Computed values

r2SCAN+rVV10 run on monolayer InSe on Rh(111) finished: unrelaxed interfacial cleavage energy = 1.203 J m-2, monolayer–substrate separation = 2.259 Å, work function Φ of the contact = 5.244 eV, vacuum level shift on adding the 2D layer = -0.623 eV
r2SCAN+rVV10 run on monolayer PtTe2/Cu(111) interface finished: unrelaxed interfacial cleavage energy = 1.32 J m-2, monolayer–substrate separation = 2.38 Å, work function Φ of the contact = 4.76 eV, vacuum level shift on adding the 2D layer = -0.181 eV